First-principles data

r2SCAN meta-GGA predicts that orthorhombic Zr2WO4(PO4)2 has a maximum polar LO phonon wavenumber of 1217 cm⁻¹.
r2SCAN+U and HSE06 predicts that MnIn(BO3)2 (space group No. 2) has a maximum polar LO phonon wavenumber of 1419 cm⁻¹.
r2SCAN and HSE06 gives Li3RuO4 (space group P2/c) a maximum polar LO phonon wavenumber of 778 cm⁻¹.
r2SCAN and r2SCAN+rVV10 gives 3R-ZrCl2 (space group No. 160) a maximum polar LO phonon wavenumber of 351 cm⁻¹.
r2SCAN and r2SCAN+rVV10 predicts that SiSeS (space group P21/c) has a maximum polar LO phonon wavenumber of 599 cm⁻¹.
r2SCAN meta-GGA predicts that ThCu2P2 (space group No. 164) has a maximum polar LO phonon wavenumber of 297 cm⁻¹.
r2SCAN meta-GGA gives Al5C3N (space group P63/mmc) a maximum polar LO phonon wavenumber of 893 cm⁻¹.
r2SCAN meta-GGA predicts that BaSm2PtO5 (space group No. 127) has a maximum polar LO phonon wavenumber of 702 cm⁻¹.
r2SCAN and r2SCAN+rVV10 gives MoO2Cl2·H2O (space group No. 31) a maximum polar LO phonon wavenumber of 3734 cm⁻¹.
r2SCAN and r2SCAN+rVV10 predicts that CdIn2SiAs4 (space group No. 121) has a maximum polar LO phonon wavenumber of 385 cm⁻¹.
r2SCAN meta-GGA predicts that LaYCu2O2Te2 (space group No. 99) has a maximum polar LO phonon wavenumber of 527 cm⁻¹.
r2SCAN and r2SCAN+rVV10 gives Sn3Se2S2 (space group C2/m) a maximum polar LO phonon wavenumber of 281 cm⁻¹.
r2SCAN and r2SCAN+rVV10 gives CdBeTe2 (space group Cm) a maximum polar LO phonon wavenumber of 461 cm⁻¹.
r2SCAN meta-GGA predicts that Sr2Cu2TeSF2 (space group No. 99) has a maximum polar LO phonon wavenumber of 377 cm⁻¹.
r2SCAN meta-GGA predicts that Ba2Ti4O9F2 (space group No. 12) has a maximum polar LO phonon wavenumber of 910 cm⁻¹.
r2SCAN and r2SCAN+rVV10 predicts that PtGeSe4 (space group No. 12) has a maximum polar LO phonon wavenumber of 257 cm⁻¹.
r2SCAN+U and HSE06 gives Sr3FeScO6 (space group R-3c) a maximum polar LO phonon wavenumber of 611 cm⁻¹.
r2SCAN meta-GGA predicts that K3AuSn4 (space group Pmmn) has a maximum polar LO phonon wavenumber of 182 cm⁻¹.
r2SCAN meta-GGA predicts that ZnScRhO4 (space group Imma) has a maximum polar LO phonon wavenumber of 660 cm⁻¹.
r2SCAN meta-GGA predicts that Rb5Li6B11O22 (space group No. 5) has a maximum polar LO phonon wavenumber of 1500 cm⁻¹.
r2SCAN and r2SCAN+rVV10 gives PtSe2O5 (space group No. 15) a maximum polar LO phonon wavenumber of 817 cm⁻¹.
r2SCAN meta-GGA gives LaBiO2Te (space group No. 107) a maximum polar LO phonon wavenumber of 495 cm⁻¹.
r2SCAN+U and HSE06 predicts that TbNi(SO4)(OH)3 (space group No. 62) has a maximum polar LO phonon wavenumber of 3643 cm⁻¹.
r2SCAN meta-GGA predicts that MgMo3S4 (space group No. 2) has a maximum polar LO phonon wavenumber of 446 cm⁻¹.